{"compound": "Mn₂Ga₂Se₅", "space_group": "P-3m1, trigonal", "system": "2D sheet, 1L", "method": "rVV10", "remark": "not the ground state; doubtful", "spin polarisation near the Fermi level [%]": -0.53}